Simulation summary

MgP (P4_2/mnm) | r2SCAN shifted to the HSE06 gap | refractive index at 589 nm (E ⊥ c) 2.99 | n (E ∥ c, λ = 589 nm) 2.86